1. InAlWO₆ (P3̄1c, trigonal): DFT (r2SCAN) r2SCAN gap without the coupling 3.06 eV
2. AuCu₃/Si(001) interface: DFT (r2SCAN) interface energy 0.71 J/m²
3. MgAlInGeO₆ (R3, rhombohedral): hybrid DFT (HSE06) formation energy -2.3 eV per atom
4. Ba2RuPbS6 (P4/mmm), at 4 GPa: DFT (r2SCAN) calculated band gap 0.0 eV
5. ordered TiGe₀.₅Si₀.₅ (Amm2, orthorhombic): DFT (r2SCAN) shear modulus 86.6 GPa, Young's modulus 217 GPa, Poisson ratio 0.25, density 5.32 g/cm³, hydrostatic bulk modulus 144 GPa, universal anisotropy index 0.85
6. Pd₇SnSb₂Te₂ (I4/mmm, tetragonal): DFT (r2SCAN) states at the Fermi level 0.36 per eV per atom
7. Tl₃RuBr₆ (P2₁/c, monoclinic): r2SCAN+rVV10 magnetisation 0.038 T
8. ZrZnGa₂ (P4/mmm, tetragonal): DFT (r2SCAN) bulk modulus 112 GPa